Calculated properties

We ran PBE on the manganese iron boride MnFe3B4 (Pm) and found that its magnetic moment per formula unit is 5.42 μB.
We ran r2SCAN+D4 on 1T-HfTe2 (P-3m1) and found that its magnetic moment per formula unit is 0.00 μB.
When Ni4Cu2Zn (C2/m) is calculated with r2SCAN, the magnetic moment per formula unit is 1.40 μB.
When Cu2ZnSnTe3Se (P1) is calculated with r2SCAN, the magnetic moment per formula unit is 0.00 μB.